Computed values

Be4AuRh5 [No. 123] by r2SCAN → density 10.71 g/cm^3, ΔE vs. competing phases 49 meV/atom, cohesive energy of the solid 5.02 eV per atom, Fermi-level density of states 0.82 per eV per atom
Mn3Ba2As3F [No. 166] by r2SCAN+rVV10 → density 5.29 g/cm^3, ΔE vs. competing phases 100 meV/atom, cohesive energy of the solid 4.22 eV per atom